{"formula": "Sc6Zn5Al", "sg": "#65", "xc": "DFT (r2SCAN)", "formation energy per atom [eV per atom]": -0.42}
{"formula": "FeB-type HfSi", "measured": "formation enthalpy = -34 kcal/mol (298 K, listed as formation energy)", "xc": "DFT (r2SCAN)", "formation energy per atom [eV per atom]": -0.86}
{"formula": "Cs2LiPuF6", "sg": "#225", "xc": "DFT (r2SCAN)", "formation energy per atom [eV per atom]": -3.43}
{"formula": "ZrCdGa2", "sg": "#123", "xc": "DFT (LDA)", "formation energy per atom [eV per atom]": -0.47}
{"formula": "Pd2InCu3", "sg": "#123", "xc": "r²SCAN+SOC", "formation energy per atom [eV per atom]": -0.12}
{"formula": "Ca2MgIrO6", "sg": "#12", "xc": "DFT (r2SCAN)", "formation energy per atom [eV per atom]": -2.30}
{"formula": "LiCuAl2Se4", "sg": "#82", "xc": "DFT (LDA)", "remark": "doubtful: it includes the strain energy of another functional's geometry", "formation energy per atom [eV per atom]": -0.84}
{"formula": "Zr3Pt3In2Al", "sg": "#38", "xc": "DFT (r2SCAN)", "formation energy per atom [eV per atom]": -1.01}
{"formula": "AlB2P2Sb", "sg": "#156", "xc": "BEEF-vdW", "formation energy per atom [eV per atom]": 0.00}
{"formula": "hilgardite-3A (Ca2B5O9Cl·H2O)", "sg": "P1", "xc": "DFT (r2SCAN)", "formation energy per atom [eV per atom]": -2.58}
{"formula": "CdO", "sg": "#176", "measured": "CdO (NaCl structure, Fm-3m): formation enthalpy = -61 kcal/mol", "xc": "DFT (r2SCAN)", "formation energy per atom [eV per atom]": -1.09}
{"formula": "LaCo0.5Ru0.5Si", "sg": "#129", "case": "random substitutional alloy", "xc": "r²SCAN+rVV10", "formation energy per atom [eV per atom]": -0.73}
{"formula": "Ca(OH)F", "sg": "#31", "xc": "DFT (r2SCAN)", "formation energy per atom [eV per atom]": -2.84}
{"formula": "Fe3Pt12Ga", "sg": "#123", "xc": "DFT (r2SCAN)", "formation energy per atom [eV per atom]": -0.34}
{"formula": "Cu4ZnSn", "sg": "#216", "xc": "DFT (r2SCAN)", "formation energy per atom [eV per atom]": 0.03}
{"formula": "Au2CuIn", "sg": "#119", "xc": "DFT (r2SCAN)", "formation energy per atom [eV per atom]": -0.11}
{"formula": "BaRuCrAs2", "sg": "#139", "case": "random substitutional alloy", "xc": "DFT (r2SCAN)", "formation energy per atom [eV per atom]": -0.73}
{"formula": "MnFeGe", "sg": "#62", "xc": "DFT (r2SCAN)", "formation energy per atom [eV per atom]": -0.08}
{"formula": "Ti2AsF", "sg": "#7", "xc": "r²SCAN+rVV10", "formation energy per atom [eV per atom]": -1.81}
{"formula": "C16H12N2S", "sg": "P-1", "xc": "r²SCAN+rVV10", "formation energy per atom [eV per atom]": 0.06}
{"formula": "Zn2Pb2BiAsSb2", "sg": "P1", "xc": "vdW-DF-C09", "formation energy per atom [eV per atom]": 0.17}
{"formula": "AsSeCl", "sg": "#186", "xc": "RPA@r²SCAN", "remark": "doubtful: it includes the strain energy of another functional's geometry", "formation energy per atom [eV per atom]": -0.38}
{"formula": "eulytine-type Bi4Ge3O12", "xc": "r²SCAN+rVV10, corrected for spin-orbit coupling", "formation energy per atom [eV per atom]": -1.55}
{"formula": "HfTi3Sb2", "sg": "#26", "xc": "DFT (r2SCAN)", "formation energy per atom [eV per atom]": -0.55}
{"formula": "Al2NbVO8", "sg": "#216", "case": "superlattice with a 1 + 1 repeat", "xc": "DFT (LDA)", "remark": "doubtful: it includes the strain energy of another functional's geometry", "formation energy per atom [eV per atom]": -2.90}
{"formula": "CaAl2Si2", "sg": "#194", "xc": "DFT-PBEsol", "formation energy per atom [eV per atom]": -0.28}
{"formula": "Ba4SiGe3N8", "sg": "#81", "xc": "PBEsol+D3(BJ)", "remark": "doubtful: it includes the strain energy of another functional's geometry", "formation energy per atom [eV per atom]": -0.82}
{"formula": "hexagonal perovskite Ba5Nb4O15", "xc": "optB88-vdW", "formation energy per atom [eV per atom]": -3.25}
{"formula": "CdSiAs1.786P0.214", "sg": "I-42d", "case": "random alloy", "xc": "DFT (r2SCAN)", "formation energy per atom [eV per atom]": -0.21}
{"formula": "InGa3BAs5", "sg": "R3m", "xc": "PET-OMat-S (machine-learned potential)", "formation energy per atom [eV per atom]": -0.09}
{"formula": "Sr2PdZn5", "sg": "#63", "xc": "DFT (r2SCAN)", "formation energy per atom [eV per atom]": -0.33}
{"formula": "MnB2", "sg": "#166", "measured": "MnB2 (P6/mmm): formation enthalpy = -94.14 kJ/mol (298 K)", "xc": "RPA@r²SCAN", "formation energy per atom [eV per atom]": -0.26}